First-principles data

Task: estimate the PET-MAD-S 1.6 (machine-learned potential) result for AlVO4 (aluminum vanadate) (#227).
Answer: unit cell volume 523.5 Å³ and number of formula units Z 8

Q: What does DFT-r2SCAN give for Fe2TiSn (#123)?
A: The unit cell volume (Z = 1) is 61.48 Å³.

Task: estimate the DFT-r2SCAN result for Ta4InC3 (P63/mmc).
Answer: unit cell volume 213.1 Å³ and number of formula units Z 2

Q: What does MACE-MPA-0 (machine-learned potential) give for antifluorite sodium oxide?
A: The unit cell volume is 174.7 Å³, the number of atoms in the cell is 12 and the volume per atom is 14.56 Å³.

Q: What does BEEF-vdW give for AsSe5F (#1) (remark: doubtful: it relaxed to a cell whose proportions differ from the given one's by over 8%)?
A: The unit cell volume is 222.2 Å³ and the number of formula units Z is 1.

Task: estimate the revPBE+D3 result for Ruddlesden-Popper Ba3Zr2S7 (#136).
Answer: unit cell volume 1252 Å³ and number of atoms in the cell 48

Task: estimate the vdW-DF-cx result for NbCdI4 (C2/m).
Answer: unit cell volume 394.8 Å³, number of atoms in the cell 12 and volume per atom 32.90 Å³

Task: estimate the rVV10 result for GeTiO3 (R-3).
Answer: unit cell volume (hexagonal axes, 30 atoms) 424.6 Å³

Q: What does MACE-MPA-0 (machine-learned potential) give for Cu2ZnGeS4 (copper zinc germanium sulfide) (#40)?
A: The unit cell volume is 616.9 Å³ and the number of atoms in the cell is 32.

Task: estimate the PET-OMAD-S (machine-learned potential) result for LaLiGe (#186).
Answer: unit cell volume 134.5 Å³, number of formula units Z 2 and volume per atom 22.42 Å³

Task: estimate the PET-OMAD-S (machine-learned potential) result for In2GaSc2AlN6 (#8).
Answer: unit cell volume 320.5 Å³ and number of formula units Z 2

Q: What does DFT-PBEsol give for In2GaAs3 (#139)?
A: The unit cell volume (12 atoms) is 256.0 Å³.